{"compound": "MnC4H4O4·4H2O", "space_group": "#2", "method": "r2SCAN+U+rVV10 and HSE06", "maximum polar-mode LO frequency ωLO [cm⁻¹]": 3523}
{"compound": "CdGa4Sb4S", "space_group": "#160", "method": "r2SCAN and r2SCAN+rVV10", "maximum polar-mode LO frequency ωLO [cm⁻¹]": 350}
{"compound": "GaTaO4", "space_group": "C2/m", "method": "DFT (r2SCAN)", "maximum polar-mode LO frequency ωLO [cm⁻¹]": 1029}
{"compound": "NaSrP", "space_group": "P-62m", "method": "r2SCAN and r2SCAN+rVV10", "maximum polar-mode LO frequency ωLO [cm⁻¹]": 291}
{"compound": "Mg3Al14O24", "space_group": "Cm", "method": "DFT (r2SCAN)", "maximum polar-mode LO frequency ωLO [cm⁻¹]": 920}
{"compound": "Ba4Ta2O9", "space_group": "P63/m", "method": "DFT (r2SCAN)", "maximum polar-mode LO frequency ωLO [cm⁻¹]": 786}
{"compound": "CaZrO3", "space_group": "#161", "method": "DFT (r2SCAN)", "maximum polar-mode LO frequency ωLO [cm⁻¹]": 724}
{"compound": "Eu2SiO3Cl2", "space_group": "#87", "method": "r2SCAN and HSE06", "maximum polar-mode LO frequency ωLO [cm⁻¹]": 1064}